Computed values

Crystal & Symmetry & Functional & Result \\
\hline
ScTaPd2Sn2 & Pmn21, orthorhombic & r2SCAN meta-GGA & shear modulus 58.6 GPa; Young's modulus 153 GPa; Poisson ratio 0.30; density 9.10 g/cm³; hydrostatic bulk modulus 129 GPa; universal anisotropy index 0.18 \\
C8H12ClCu & P-1, triclinic & r2SCAN+rVV10 & shear modulus 4.8 GPa; Young's modulus 12.4 GPa; Poisson ratio 0.30; density 1.69 g/cm³; hydrostatic bulk modulus 10.0 GPa; universal anisotropy index 2.6 \\
Sc4ZrCo & C2/m & r2SCAN meta-GGA & shear modulus 39.7 GPa; Young's modulus 99.2 GPa; Poisson ratio 0.25; density 4.26 g/cm³; hydrostatic bulk modulus 65.2 GPa; universal anisotropy index 0.25 \\
filled skutterudite PrOs4As12 & - & r2SCAN meta-GGA & shear modulus 89.5 GPa; Young's modulus 223 GPa; Poisson ratio 0.24; density 9.50 g/cm³; hydrostatic bulk modulus 145 GPa; universal anisotropy index 0.07 \\
Fe5Ga3O12 & Cm, monoclinic & r2SCAN+U & shear modulus 67 GPa; Young's modulus 179 GPa \\
ZrTi & P-6m2, hexagonal & r2SCAN meta-GGA & shear modulus 47 GPa; Young's modulus 121 GPa \\
Ca2Ag3Au2 & C2/m, monoclinic & r2SCAN meta-GGA & shear modulus 20.8 GPa; Young's modulus 56.4 GPa; Poisson ratio 0.36; density 8.69 g/cm³; hydrostatic bulk modulus 65.9 GPa; universal anisotropy index 2.0 \\
MgMn2SnO6 & R3, rhombohedral & r2SCAN+U & shear modulus 78 GPa; Young's modulus 202 GPa \\